Within DFT (PBEsol), Bi1 C2 Pb3 Y8 in Amm2 is found to have a ΔHf of -0.68 eV atom⁻¹.
Within r2SCAN meta-GGA, AcTl3 in Pm-3m is found to have a ΔHf of -0.38 eV atom⁻¹.
K4 O4 Si1 in P21/c was studied in r²SCAN+rVV10, where its ΔHf equals -2.26 eV atom⁻¹.
Within r²SCAN+rVV10, alpha-NiMoO4 in C2/m is found to have a ΔHf of -1.86 eV atom⁻¹. Experiment gives NiMoO4 (C2/m) a formation enthalpy of -251.3 kcal/mol (298 K).